formula, symmetry, theory, volume of the conventional unit cell (Z = 1) [Å³], volume per atom [Å³]
CoRu3, Pm-3m, PET-OMat-S (machine-learned potential), 51.95, 12.99